Compound	Space group	Case	Theory	Remark	Result
As<sub>3</sub>Ca<sub>2</sub>Li<sub>8</sub>P	Pm, #6	-	optB88-vdW	doubtful: it includes the strain energy of another functional's geometry	energy of mixing ΔE<sub>mix</sub> (reference states: CaLi<sub>4</sub>P<sub>2</sub> and CaLi<sub>4</sub>As<sub>2</sub>, both in space group R-3m) 2.010 meV atom⁻¹
V<sub>2</sub>Se<sub>9</sub>(110) (C2/c) covered by NiSi<sub>2</sub>(110) (Fm-3m)	-	-	r2SCAN+rVV10	-	shortest interfacial contact distance 2.28 Å; interface dipole Δ 0.00612 eV
P<sub>2</sub>S<sub>3</sub>Sc<sub>6</sub>Si	C2/m, #12	-	DFT (r2SCAN)	-	heat of formation -1.79 eV per atom
CaMgSb	P4/nmm	-	DFT (PBEsol)	-	average volume per atom 26.3 Å^3/atom
CdPb<sub>2</sub>S<sub>2</sub>Se	Imm2, #44	[001]–[100] shear strain: +0.75%	hybrid DFT (HSE06)	-	conduction-band effective mass 0.19 mₑ
PbClF(001) (P4/nmm)/MgF<sub>2</sub>(100) (P4<sub>2</sub>/mnm) interface	-	-	r2SCAN+rVV10 with HSE06 band edges	-	barrier height for holes going from PbClF to MgF<sub>2</sub> 3.25 eV; barrier height for electrons going from MgF<sub>2</sub> to PbClF -2.10 eV
η-AuSn<sub>4</sub>	Ccce, #68	dilute Ca impurity	DFT (r2SCAN)	it replaces Sn	enthalpy of solution at saturation 0.41 eV; solute misfit volume 4.2 Å³ per solute atom
Ca<sub>3</sub>Ga<sub>4</sub>Rh<sub>2</sub>	C2/m, #12	-	DFT (r2SCAN)	-	4d-projected electron count per Rh site in the occupied bands 8.5; occupied Rh 4d band center relative to the Fermi level -2.30 eV; 4s-projected electron count per Ga site in the occupied bands 1.3; occupied Ga 4s band center relative to the Fermi level -6.48 eV; 4p-projected electron count per Ga site in the occupied bands 2.5; occupied Ga 4p band center relative to the Fermi level -2.60 eV
NiPd<sub>5</sub>Ti<sub>6</sub>	C2/m, #12	-	DFT (r2SCAN)	-	N_3d(E<sub>F</sub>) of Ti in states/(eV·Ti atom) 1.09; N_3d(E<sub>F</sub>) of Ni in states/(eV·Ni atom) 0.62; N_4d(E<sub>F</sub>) of Pd in states/(eV·Pd atom) 0.26
Y4PNSe2	P2/m	-	DFT (r2SCAN)	-	electric field gradient (EFG) V<sub>zz</sub> at phosphorus nuclei -0.48 ×10²¹ V/m²; phosphorus electric field gradient (EFG) asymmetry parameter 0.94; electric field gradient (EFG) V<sub>zz</sub> at nitrogen nuclei -0.76 ×10²¹ V/m²; nitrogen electric field gradient (EFG) asymmetry parameter 0.39; N quadrupolar coupling magnitude 0.374 MHz; highest pure quadrupole resonance frequency of nitrogen 0.316 MHz
Ir<sub>3</sub>RhSi<sub>4</sub>Y<sub>2</sub>	P-4m2, #115	-	DFT (r2SCAN)	-	calculated band gap with SOC 0.00 eV
Al<sub>3</sub>GaMg<sub>2</sub>Pd<sub>10</sub>	Amm2, #38	-	SG4	-	heat of formation -0.74 eV per atom